DFT results

Q: What does r2SCAN give for wolframite-type GaTaO4?
A: The atomic volume is 10.6 Å3/atom.

Task: estimate the r2SCAN+rVV10 result for IrSbS4 (C2/m, No. 12).
Answer: occupation n_5d per Ir atom 7.5, mean energy of the filled iridium 5d states measured from the valence band edge -2.75 eV, occupation n_5s per Sb atom 1.5, mean energy of the filled antimony 5s states measured from the valence band edge -9.98 eV, occupation n_5p per Sb atom 2.4 and occupation n_3p per S atom 4.4

Task: estimate the rVV10 result for CH3SiNO (Pnma) (-1% biaxial strain in the (001) plane).
Answer: ΔE vs. the undeformed cell 0.118 meV per atom and average in-plane stress (tensile positive) -0.192 GPa

Task: estimate the r2SCANh result for ZnWO4 (P2/c, No. 13).
Answer: calculated minimum direct band gap 4.24 eV, calculated band gap including spin-orbit coupling 4.19 eV, D_calc 7.96 g cm⁻³ and ΔE vs. competing phases -56 meV per atom
Experiment gives ZnWO4 (P2/c) a density of 7.872 g/cm³ (sanmartinite (wolframite type), 298 K, X-ray density, X-ray diffraction).

Q: What does r2SCAN give for Na2Cr2PuS6 (C2/m)?
A: The conduction-band density-of-states effective mass is 4.0 m_0, the effective density of states at the conduction band edge at room temperature is 2e+20 cm⁻³, the splitting between the lowest CB and the next like-spin CB is 0.34 eV, the energy offset to the CBM of the other spin channel is 1.25 eV, the effective mass of holes is 4.3 m_0 and the mh* (DOS) is 6.5 m_0.

Q: What does r2SCAN+rVV10 give for CoGaSe3 (P21)?
A: The D_calc is 5.44 g cm⁻³, the ΔE vs. competing phases is 90 meV per atom and the cohesive energy Ec is 3.66 eV atom⁻¹.

Q: What does r2SCAN give for CdP2O6 (C2/c)?
A: The B0 is 50 GPa.

Q: What does PBEsol give for Ni3InSi2 (P6/mmm)?
A: The E_f is -0.45 eV atom⁻¹.

Q: What does r2SCAN+rVV10 with HSE06 band edges give for an interstitial H atom (H(i)) in GaS (P-6m2, No. 187) (in the growth that favours it most)?
A: The formation energy in the +1 charge state with the Fermi level at the valence band maximum is 0.82 eV, the formation energy in the 0 charge state with the Fermi level at the valence band maximum is 2.32 eV and the formation energy in the -1 charge state with the Fermi level at the valence band maximum is 3.21 eV.

Q: What does r2SCAN give for Hf3TiO8 (P-1)?
A: The calculated energy band gap is 3.27 eV.

Task: estimate the HSE06 result for Si on Hf's site next to Si on Hf's site in HfSiO4 (I41/amd) (remark: Si_Hf–Si_Hf(+4) may not be converged; the host may rearrange around Si_Hf(+2)).
Answer: binding energy Eb (Si(Hf)⁺² + Si(Hf)⁺² -> (Si(Hf)-Si(Hf))⁺⁴, positive if bound) 1.30 eV

Q: What does r2SCAN with HSE06 band edges give for Zr on Y's site in hexagonal Y2O2S (P-3m1)?
A: The no. of unpaired electrons for defect charge +1 is 0.00, the no. of unpaired electrons for defect charge 0 is 1 and the no. of unpaired electrons for defect charge -1 is 0.00.

Q: What does r2SCAN give for ZrTa2Tc3 (P4/mmm, No. 123)?
A: The plasma frequency is 5.47 eV, the Fermi-surface rms average of vF is 6.42 ×10⁵ m/s, the product of electrical resistivity ρ and carrier mean free path λ is 12.3 ×10⁻¹⁶ Ω m², the minimum unscreened plasma frequency is 4.66 eV, the Drude plasma energy (maximum over directions) is 5.83 eV and the resistivity–mean free path product along the best axis is 11.2 ×10⁻¹⁶ Ω m².

Q: What does r2SCAN+rVV10 give for Tl6SCl4 (P4/mnc, No. 128)?
A: The atomic volume is 28.8 Å3/atom.

Task: estimate the PET-OMat-S (machine-learned potential) result for HfNb2O4 (I41/amd, No. 141) (remark: doubtful: this method may have relaxed the cell to another structure than the given one).
Answer: lowest ω_opt(Γ) (< 0 if imaginary) -267.4 cm⁻¹

Q: What does r2SCAN give for HgWO4 (C2/c, No. 15)?
A: The E_f is -1.71 eV atom⁻¹.
Experiment gives it a formation enthalpy of -937 kJ/mol (298 K).

Task: estimate the r2SCAN result for Ti2AgAl (P4/mmm, No. 123).
Answer: occupation n_3d per Ti atom 3.0, occupied Ti 3d band centre relative to EF -1.52 eV, occupation n_4d per Ag atom 9.7, occupied Ag 4d band centre relative to EF -5.30 eV, occupation n_3p per Al atom 2.5 and occupied Al 3p band centre relative to EF -3.09 eV

Q: What does r2SCAN give for EuAu (Pnma)?
A: The Bader volume averaged over Eu sites is 21.8 Å³ and the Bader volume averaged over Au sites is 32.4 Å³.

Q: What does HSE06 give for SrMg2Ti2O7 (Imm2, No. 44) (at 8 GPa)?
A: The calculated minimum direct band gap is 4.484 eV.

Q: What does HSE06 give for beta-Zr2O(PO4)2?
A: The calculated energy band gap is 6.06 eV.

Task: estimate the MACE-MPA-0 (machine-learned potential) result for Mg4Co2Zn3Cd3 (R-3m, No. 166) (1 + 1 superlattice).
Answer: E_f 0.00 eV atom⁻¹

Q: What does r2SCAN give for Hf2Cu2Sn (Cmmm, No. 65)?
A: The Im ε_inter at ħω = 0.5 eV is 45, the Im ε_inter at ħω = 0.75 eV is 30, the Im ε_inter at ħω = 1 eV is 31, the Im ε_inter at ħω = 1.25 eV is 25, the Im ε_inter at ħω = 1.5 eV is 18 and the Im ε_inter at ħω = 2 eV is 23.

Task: estimate the r2SCAN+rVV10 result for Cs2VTe2Se (C2/m, No. 12).
Answer: largest sphere-integrated spin magnetic moment 0.50 Bohr magnetons

Task: estimate the HSE06 result for Cs4UNp3Se8 (R-3m, No. 166).
Answer: calculated energy band gap 0.65 eV

Q: What does HSE06 give for CrTi2O5 (P-1, No. 2)?
A: The magnitude of the largest Cr magnetic moment within atomic spheres is 2.46 Bohr magnetons and the magnitude of the largest Ti magnetic moment within atomic spheres is 0.64 Bohr magnetons.

Q: What does r2SCAN give for La2Ag4In5 (Immm, No. 71)?
A: The unscreened plasma energy of the conduction electrons is 3.78 eV, the minimum principal-axis bare plasma energy ħω_p,min is 3.18 eV, the lowest plasmon excitation energy is 11.15 eV, the −ε1/ε2 at 633 nm is 0.35, the total solar absorptance of an opaque surface is 37 % and the VLT (10 nm film) is 23 %.

Q: What does r2SCAN give for anhydrous carnotite (KUVO6)?
A: The Bader volume averaged over K sites is 21.2 Å³, the Bader volume averaged over U sites is 14.1 Å³, the Bader volume averaged over V sites is 7.1 Å³ and the Bader volume averaged over O sites is 16.6 Å³.

Task: estimate the r2SCAN result for KLiHgF6 (P312).
Answer: electronic density of states near the Fermi level (within about 0.2 eV) 1.128 states/eV per atom

Task: estimate the r2SCAN result for CuZn5 (Pmma).
Answer: Vzz at the Cu nucleus -1.39 ×10²¹ V/m², Cu quadrupolar asymmetry parameter ηQ 0.00, Cu NQCC (absolute value) 7.41 MHz and max. NQR freq. (Cu) 3.71 MHz

Task: estimate the PBEsol result for ScPdGa (P-6m2, No. 187).
Answer: elastic stiffness constant C13 68.08 GPa, elastic stiffness constant C33 122.7 GPa, elastic stiffness constant C44 38.13 GPa, orientationally averaged unscreened plasma frequency 4.466 eV, ħω_p,ab 3.929 eV and c-axis Drude plasma frequency 5.383 eV

Task: estimate the r2SCAN+rVV10 result for Ba2CuAsO (P21/m, No. 11).
Answer: elastic modulus c44 34.6 GPa, elastic modulus c55 27.0 GPa, elastic modulus c66 26.2 GPa, elastic modulus c15 1.7 GPa, elastic modulus c25 0.2 GPa and elastic modulus c35 4.1 GPa

Q: What does r2SCAN give for DyTiSi (001) (P4/nmm, No. 129)?
A: The γ_surf is 0.83 J/m^2.